{"compound": "A15 Nb3Ge", "space_group": "Pm-3n", "system": "iridium-on-germanium substitution, 12.5% Ir substitution", "method": "DFT (PBEsol)", "DOS within ~0.4 eV of E_F [states/eV per atom]": 0.956}
{"compound": "Li3AgZr2S6", "space_group": "C2/m", "method": "r2SCAN meta-GGA", "E_hull [meV atom⁻¹]": 40, "cohesive energy (E_coh) [eV per atom]": 4.56, "ρ [g cm⁻³]": 3.76}
{"compound": "Mo(110) on ZnGa2O4(001) (spinel structure)", "method": "r2SCAN+rVV10 with HSE06 band edges", "barrier height Φ_Bn [eV]": 0.57}
{"compound": "PbHfBr6", "space_group": "C2/m", "method": "r2SCAN+rVV10", "calculated band gap E_g [eV]": 3.17}
{"compound": "Pnma SrZrO3(010) on Fm-3m CrN(100)", "method": "r2SCAN+rVV10", "interfacial work of separation [J/m2]": 2.67, "shortest interatomic distance across the interface [Å]": 2.06, "potential step due to the interface dipole [eV]": -1.14}
{"compound": "YbPa3O8", "space_group": "Pm-3m", "method": "r2SCAN meta-GGA", "magnetisation μ_0M [T]": 0.074, "spin polarization at E_F [%]": 92}
{"compound": "Ba2MnHfO6", "space_group": "Fm-3m", "system": "T/K = 300", "method": "r2SCAN+U", "frequency at 50% cumulative lattice thermal conductivity for 100 nm grains [cm^-1]": 92, "frequency at 90% cumulative lattice thermal conductivity for 100 nm grains [cm^-1]": 321}
{"compound": "AlGeS", "space_group": "R-3m", "method": "r2SCAN+rVV10", "incompressibility [GPa]": 42}
{"compound": "VxTi1−xTe2 (x = 0.762)", "space_group": "C2/m", "system": "disordered solid solution", "method": "r2SCAN+rVV10", "energy of mixing [meV atom⁻¹]": -3.9, "ΔH_mix/[x(1 − x)] [eV per shared site]": -0.065, "total spin moment per atom [μB per atom]": 0.37, "ρ [g cm⁻³]": 6.44, "relative volume deviation from Vegard's law [%]": 0.1}
{"compound": "Sr2InSbO6", "space_group": "P21/c", "system": "T/K = 600", "method": "r2SCAN meta-GGA", "frequency at 50% cumulative lattice thermal conductivity for 100 nm grains [cm^-1]": 72, "frequency at 90% cumulative lattice thermal conductivity for 100 nm grains [cm^-1]": 549}
{"compound": "MgV2O6", "space_group": "C2/m", "system": "biaxially strained by +0.8% in the (001) plane", "method": "HSE06 hybrid DFT", "remark": "doubtful: this method may have relaxed the cell to another structure than the given one", "calculated band gap E_g [eV]": 4.16}
{"compound": "SrAuNpTe3", "space_group": "Cmcm", "method": "r2SCAN+rVV10 shifted to the HSE06 gap", "a-axis refractive index at 589 nm": 3.45, "index of refraction along b at a wavelength of 589 nm": 3.77, "c-axis refractive index at 589 nm": 3.69}
{"compound": "Sr3LaSb3", "space_group": "Cc", "method": "r2SCAN+rVV10", "VBM-referenced center of mass of the occupied Sb 5p partial DOS [eV]": -1.51}
{"compound": "Sr12Ag6Al", "space_group": "Im-3", "method": "r2SCAN meta-GGA", "cell volume per atom [Å³ per atom]": 37.1}
{"compound": "Ti2FeCoNi2GaAl", "space_group": "Pmm2", "system": "1 + 1 superlattice", "method": "MS0", "magnetic moment per atom [μB per atom]": 0.38}
{"compound": "WC-type MoN", "system": "dilute tantalum-on-molybdenum substitution", "method": "r2SCAN meta-GGA", "enthalpy of dissolution per solute atom at saturation [eV]": -0.25, "ΔV [Å³ per solute atom]": 1.5}
{"compound": "PdPt3", "space_group": "I4/mmm", "method": "r2SCAN + spin-orbit coupling", "spin contribution to the magnetization [T]": 0.26}
{"compound": "Li2CuBi", "space_group": "F-43m", "method": "PET-OMat-S (machine-learned potential)", "remark": "without LO-TO splitting", "ω_max(Γ) [cm^-1]": 313}
{"compound": "Mn2ZrNbO8", "space_group": "Cmmm", "method": "r2SCAN+U", "reflectance dip wavelength [nm]": 460, "reflectance at the dip [%]": 21}
{"compound": "AuIn2", "space_group": "Fm-3m", "method": "r2SCAN meta-GGA", "colour parameter L*": 88, "a* value": -5, "b* coordinate in CIELAB colour space": -6, "CIELAB chroma C*": 8}
{"compound": "CH2ON4", "space_group": "P41212", "method": "r2SCAN+rVV10", "ρ [g cm⁻³]": 1.81, "energy above the lowest-energy combination of other phases [meV atom⁻¹]": 272, "cohesive energy (E_coh) [eV per atom]": 4.48}
{"compound": "YInBi2", "space_group": "P4/mmm", "method": "r2SCAN+rVV10", "number of electrons in occupied 4d states per Y atom": 2.1, "occupied Y 4d band center relative to the Fermi level [eV]": -2.63, "number of electrons in occupied 5s states per In atom": 1.4, "occupied In 5s band center relative to the Fermi level [eV]": -5.09, "number of electrons in occupied 5p states per In atom": 1.9, "number of electrons in occupied 6s states per Bi atom": 1.7}
{"compound": "La3Cu8Zn", "space_group": "P3m1", "method": "r2SCAN meta-GGA", "DOS(E_F) [per eV per atom]": 0.60}
{"compound": "Sn2HgSeTe2", "space_group": "I4/mmm", "system": "in the Pb2HgSeTe2 lattice", "method": "HSE06 hybrid DFT", "DOS within ~0.2 eV of E_F [states/eV per atom]": 0.077}
{"compound": "GaAlO3", "space_group": "Pna21", "system": "missing aluminum atom, at (0.19, 0.16, 0.41), Wyckoff 4a", "method": "r2SCAN with HSE06 band edges", "number of unpaired electrons (q = -2)": 1, "number of unpaired electrons (q = -3)": 0.00}
{"compound": "CeSn3", "space_group": "Pm-3m", "method": "r2SCAN0", "magnetic moment per atom [μB per atom]": 0.26}
{"compound": "LaMnIrGe2", "space_group": "I-4m2", "method": "r2SCAN + spin-orbit coupling", "anisotropy constant K [MJ/m³]": 2.17, "magnetocrystalline anisotropy (MCA) [meV per magnetic atom]": 1.3}
{"compound": "Zr6NbBi2", "space_group": "P-62m", "method": "r2SCAN meta-GGA", "width of the hyperbolic region [eV]": 0.00, "average interband contribution to Im(ε) in the 800–2500 nm range": 45}
{"compound": "Ni9Cu2Zn", "space_group": "P4/mmm", "method": "r2SCAN meta-GGA", "magnetisation μ_0M [T]": 0.44, "spin polarization at E_F [%]": -54}
{"compound": "Ti3IrN", "space_group": "Imma", "method": "r2SCAN meta-GGA", "enthalpy of formation [eV per atom]": -1.31}
{"compound": "Co2Pd2AsP", "space_group": "P4mm", "method": "r2SCAN meta-GGA", "number of electrons in occupied 4p states per As atom": 3.6, "occupied As 4p band center relative to the Fermi level [eV]": -5.37, "number of electrons in occupied 3p states per P atom": 3.5, "occupied P 3p band center relative to the Fermi level [eV]": -5.85}
{"compound": "Li2ZnGeO4", "space_group": "Pmn21", "method": "HSE06 hybrid DFT", "calculated direct band gap [eV]": 5.04, "calculated band gap with SOC [eV]": 5.04}